When CuSn (Sn → Zn substitution at 3 of 10 Sn sites) is calculated with r²SCAN (remark: it fails the test of stability), the volumetric change from elements to compound is -0.75 %, the formation enthalpy is 0.0218 eV/atom and the reaction energy for formation from competing phases is 0.0905 eV/atom.